First-principles data

We ran HSE06 on the point defect H$_{i}$ in orthorhombic W$_2$O$_{11}$P$_2$ [#62] (remark: further charges may be stable) and found that its (1+/0) donor level above the valence band is 3.26 eV and its (1+/0) donor level below the conduction band is 0.70 eV.
When the As$_{Si}$-C$_{Si}$ complex in alpha-quartz SiO$_2$ [#154] is calculated with PBE0 (remark: the host may rearrange around As_Si–C_Si(-1)), the (1+/1−) transition level above the valence band is 4.25 eV.
We ran r2SCAN with HSE06 band edges on Al on Zn's site in MgZn4S5 [P3m1] (site 1b at 1/3 2/3 0.7) and found that its (1+/0) donor level above the valence band is 3.40 eV and its (1+/0) donor level below the conduction band is 0.05 eV.
When the point defect Gd$_{Zn}$ in cubic Rh$_2$ZnO$_4$ [#227] is calculated with DD-RSH-CAM (remark: further charges may be stable; 4f levels left out), the (1+/0) donor level above the valence band is 3.18 eV and the (1+/0) donor level below the conduction band is 0.51 eV.
We ran HSE06 on Sc vacancy in ScTiSbO6 [P-31c] (remark: further charges may be stable) and found that its (2+/1+) double donor level above the valence band is 1.11 eV, its (2+/1+) double donor level below the conduction band is 3.33 eV, its (1+/3−) transition level above the valence band is 1.32 eV and its (1+/3−) transition level below the conduction band is 3.11 eV.
We ran r2SCAN+rVV10 with HSE06 band edges on Cd vacancy in MgHg2CdTe4 [I-42m] and found that its (2+/0) transition level above the valence band is 0.08 eV, its (2+/0) transition level below the conduction band is 1.03 eV, its (0/2−) transition level above the valence band is 0.42 eV and its (0/2−) transition level below the conduction band is 0.70 eV.
When the point defect Vac$_{Se}$ in orthorhombic Cd$_2$HgTe$_2$Se [#36] is calculated with HSE06, the (2+/0) transition level above the valence band is 0.64 eV and the (2+/0) transition level below the conduction band is 0.37 eV.
When the point defect Vac$_{Zn}$ in hexagonal GaZnLa$_3$Se$_7$ [#173] is calculated with HSE06, the (2+/1+) double donor level above the valence band is 0.19 eV, the (2+/1+) double donor level below the conduction band is 2.26 eV, the (1+/0) donor level above the valence band is 0.21 eV, the (1+/0) donor level below the conduction band is 2.25 eV, the (0/2−) transition level above the valence band is 0.54 eV and the (0/2−) transition level below the conduction band is 1.92 eV.
We ran r2SCAN with HSE06 band edges on the point defect Ni$_{U}$ in rhombohedral U$_3$CdNa$_4$N$_8$ [#166] and found that its (3+/1+) transition level above the valence band is 0.36 eV and its (3+/1+) transition level below the conduction band is 1.91 eV.
When the point defect N$_{O}$ in a-Al$_{18.18}$O$_{63.64}$Zr$_{18.18}$ (site-averaged) is calculated with r²SCAN (remark: the same calculation in HSE06 failed its lab check; a learned potential made the glass), the (1+/0) donor level above the valence band is 1.44 eV, the (0/1−) acceptor level above the valence band is 1.13 eV and the (1+/1−) transition level above the valence band is 1.29 eV.
We ran HSE06 on the point defect Sb$_{Sn}$ in orthorhombic Sn$_3$TiO$_8$ [#71] (at (0, 0.5, 0.5) on the 2b Wyckoff position) (remark: further charges may be stable) and found that its (1+/0) donor level above the valence band is 3.08 eV, its (1+/0) donor level below the conduction band is 0.70 eV, its (0/1−) acceptor level above the valence band is 3.72 eV and its (0/1−) acceptor level below the conduction band is 0.06 eV.
When the point defect H$_{i}$ in rhombohedral AlInAs$_2$ [#160] is calculated with DD-RSH-CAM, the (1+/1−) transition level above the valence band is 0.71 eV and the (1+/1−) transition level below the conduction band is 0.82 eV.